DFT results

Crystal; Symmetry; Method; Result
Nb3Se5; P1; DFT-r2SCAN; "elastic constant (C11) 173 GPa; elastic constant (C12) 41.2 GPa; elastic constant (C13) 45.4 GPa; elastic constant (C22) 121 GPa; elastic constant (C23) 39.6 GPa; elastic constant (C33) 156 GPa"
Y2NiCoO6; R-3; r2SCAN+U; "elastic constant (C11) 306 GPa; elastic constant (C12) 169 GPa; elastic constant (C13) 106 GPa; elastic constant (C33) 272 GPa; elastic constant (C44) 54.2 GPa; elastic constant (C14) -13.0 GPa"
C11H7ClN4O; P-1; r2SCAN+rVV10; "elastic constant (C45) 4.4 GPa; elastic constant (C46) 0.9 GPa; elastic constant (C56) -1.3 GPa"
Cu3(SeO3)2Cl2; C2/m; r2SCAN+rVV10; "elastic constant (C44) 1.1 GPa; elastic constant (C55) 28.4 GPa; elastic constant (C66) 28.7 GPa; elastic constant (C15) -13.0 GPa; elastic constant (C25) -9.2 GPa; elastic constant (C35) -13.4 GPa"
gillespite II (BaFeSi4O10); -; r2SCAN+U; "elastic constant (C44) 29.8 GPa; elastic constant (C55) 15.2 GPa; elastic constant (C66) 52.2 GPa"
NaCaLuH6; P-6; DFT-r2SCAN; "elastic constant (C11) 98.2 GPa; elastic constant (C12) 27.2 GPa; elastic constant (C13) 21.6 GPa; elastic constant (C33) 137 GPa; elastic constant (C44) 41.2 GPa"
GdCrOSe2; C2/m; DFT-r2SCAN; "elastic constant (C44) 61.1 GPa; elastic constant (C55) 41.5 GPa; elastic constant (C66) 68.0 GPa; elastic constant (C15) -1.4 GPa; elastic constant (C25) -8.5 GPa; elastic constant (C35) 7.2 GPa"
SnB5O7F3; Cmc21; DFT-r2SCAN; "elastic constant (C11) 174 GPa; elastic constant (C12) 9.5 GPa; elastic constant (C13) 29.8 GPa; elastic constant (C22) 63.6 GPa; elastic constant (C23) 16.2 GPa; elastic constant (C33) 59.2 GPa"
BiCoSe; P213; DFT-r2SCAN; "elastic constant (C11) 214 GPa; elastic constant (C12) 44.2 GPa; elastic constant (C44) 62.5 GPa"
Zr3RhPd2; Cmmm; DFT-r2SCAN; "elastic constant (C44) 17.0 GPa; elastic constant (C55) 43.7 GPa; elastic constant (C66) 13.1 GPa"
Sm4N2S3; C2/m; DFT-r2SCAN; elastic constant (C46) -9.1 GPa
Li2SnSe3; Cc; r2SCAN+rVV10 and r2SCAN; "elastic constant (C11) 45.0 GPa; elastic constant (C12) 22.2 GPa; elastic constant (C13) 21.6 GPa; elastic constant (C22) 43.5 GPa; elastic constant (C23) 20.3 GPa; elastic constant (C33) 56.5 GPa"
Pd8AuSe2; Cm; DFT-r2SCAN; "elastic constant (C44) 37.2 GPa; elastic constant (C55) 20.8 GPa; elastic constant (C66) 36.7 GPa; elastic constant (C15) -6.5 GPa; elastic constant (C25) 14.7 GPa; elastic constant (C35) -3.5 GPa"
Ba4Fe2PtO10; Cmce; r2SCAN+U; "elastic constant (C44) 51.4 GPa; elastic constant (C55) 45.8 GPa; elastic constant (C66) 28.6 GPa"
FeRhO4; P21/c; r2SCAN+U; elastic constant (C46) -37.1 GPa
FeVMoO7; P-1; r2SCAN+U; "elastic constant (C24) -0.4 GPa; elastic constant (C25) -6.2 GPa; elastic constant (C26) -10.4 GPa; elastic constant (C34) -6.4 GPa; elastic constant (C35) -22.5 GPa; elastic constant (C36) 1.2 GPa"
NiMn2Se4; C2/m; DFT-r2SCAN; elastic constant (C46) -0.7 GPa
Mn4SiO4(TeO3)Br2; P21/m; r2SCAN+U+rVV10; "elastic constant (C44) 7.5 GPa; elastic constant (C55) 28.9 GPa; elastic constant (C66) 32.4 GPa; elastic constant (C15) -9.6 GPa; elastic constant (C25) -3.8 GPa; elastic constant (C35) -5.1 GPa"
Y4PdPt3; Pm; DFT-r2SCAN; "elastic constant (C11) 155 GPa; elastic constant (C12) 102 GPa; elastic constant (C13) 73.3 GPa; elastic constant (C22) 150 GPa; elastic constant (C23) 91.8 GPa; elastic constant (C33) 124 GPa"
ordered BaGe0.5Si1.5O5; P21; DFT-r2SCAN; "elastic constant (C44) 34.1 GPa; elastic constant (C55) 33.1 GPa; elastic constant (C66) 30.3 GPa; elastic constant (C15) -0.4 GPa; elastic constant (C25) -0.4 GPa; elastic constant (C35) -2.0 GPa"
C7H5MnNO5; P21/c; r2SCAN+rVV10; elastic constant (C46) 6.8 GPa
Sr2ZnAl7; P-4m2; DFT-r2SCAN; "elastic constant (C11) 96.6 GPa; elastic constant (C12) 37.3 GPa; elastic constant (C13) 31.5 GPa; elastic constant (C33) 132 GPa; elastic constant (C44) 37.0 GPa; elastic constant (C66) 35.2 GPa"
Ti4CoGa3; P4/mmm; DFT-r2SCAN; "elastic constant (C11) 198 GPa; elastic constant (C12) 78.5 GPa; elastic constant (C13) 108 GPa; elastic constant (C33) 187 GPa; elastic constant (C44) 90.0 GPa; elastic constant (C66) 73.0 GPa"
La2Au3Zn4In; P-4m2; DFT-r2SCAN; "elastic constant (C11) 106 GPa; elastic constant (C12) 76.0 GPa; elastic constant (C13) 80.9 GPa; elastic constant (C33) 114 GPa; elastic constant (C44) 33.4 GPa; elastic constant (C66) 13.0 GPa"